DFT results

With HSE06, we obtain for TaPtSe$_{5}$ (space group Cmcm, no. 63) a calculated band gap of 0.00 eV. With rMS-RPBEl, we obtain for Ir2RhCu (space group Pmm2) a density of states within about 0.2 eV of the Fermi level of 1.014 states/eV per atom and a mean Fermi velocity of 3.477 10⁵ m/s.